Computed values

At the PBE level, Ga4AlSb5 (space group I-4m2) shows a volume of the unit cell of 600.8 Å³ and a number of formula units Z of 2.

At the r2SCAN level, Zr3BN (space group R32) shows a volume of the unit cell (hexagonal axes, Z = 6) of 464.9 Å³.

According to SevenNet-l3i5 (machine-learned potential), AlGaO$_3$ (space group R$\bar{3}$, No. 148) has a volume of the unit cell (hexagonal axes) of 281.7 Å³ and a number of atoms in the cell of 30.

According to r2SCAN+U, CeVO$_4$F (space group C2/m, No. 12) has a volume of the unit cell (28 atoms) of 434.6 Å³ and a volume per atom of 15.52 Å³.